Computed values

Crystal & Space group & Theory & Result \\
\hline
Fe6Al2B & Fm-3m & r2SCAN+SOC & orbital moments (spins along a, Fe) 0.052 μB \\
Pd14PtZn & P4/mmm & r2SCAN+SOC & orbital moments (spins along c, Pt) 0.177 μB \\
PdFe$_{5}$ & Cmmm, No. 65 & r2SCAN+SOC & orbital moments (spins along b, Pd) 0.043 μB \\
V$_{2}$Se$_{3}$ & C2/c, No. 15 & r2SCAN+SOC & orbital moments (spins along b, V) -0.024 μB \\
manganese tetraboride & Pnnm, No. 58 & r2SCAN+SOC & orbital moments (spins along c, Mn) 0.000 μB \\
LaNiRuP2 & I-4m2 & r2SCAN+SOC & orbital moments (spins along c, Ru) -0.015 μB; orbital moments (spins along c, P) 0.002 μB; orbital moments (spins along a, La) 0.000 μB; orbital moments (spins along a, Ni) 0.005 μB \\
CrCs$_{2}$Br$_{2}$Cl$_{2}$ & Cmce, No. 64 & r2SCAN+SOC & orbital moments (spins along b, Br) 0.002 μB; orbital moments (spins along c, Br) 0.002 μB \\
ScFeRh2Sb2 & Pmn21 & r2SCAN+SOC & orbital moments (spins along a, Fe) 0.074 μB \\
thallium copper carbonate & P2$_{1}$/c, No. 14 & r2SCAN+SOC & orbital moments (spins along [1 0 0.04], Cu) 0.024 μB; orbital moments (spins along [0.38 0 1], Cu) 0.039 μB \\
InCo$_{2}$Sc$_{2}$ & Cmmm, No. 65 & r2SCAN+SOC & orbital moments (spins along b, Co) 0.057 μB; orbital moments (spins along c, Co) 0.052 μB \\
PdFeAs & P2$_{1}$/m, No. 11 & r2SCAN+SOC & orbital moments (spins along b, Pd) 0.003 μB \\
PtPd$_{2}$V & I4/mmm, No. 139 & r2SCAN+SOC & orbital moments (spins along [1 −1 0], Pt) -0.030 μB \\
Pt$_{2}$Pd$_{2}$Ni$_{5}$ & C2/m, No. 12 & r2SCAN+SOC & orbital moments (spins along b, Pt) 0.099 μB \\
Y2Fe3Ni & R-3m & r2SCAN+SOC & orbital moments (spins along c, Ni) 0.049 μB; orbital moments (spins along a, Ni) 0.052 μB \\
NiV & Pmma, No. 51 & r2SCAN+SOC & orbital moments (spins along a, V) -0.008 μB; orbital moments (spins along c, V) -0.004 μB \\
BiCrS2 & R-3m & r2SCAN+SOC & orbital moments (spins along a, Cr) -0.022 μB \\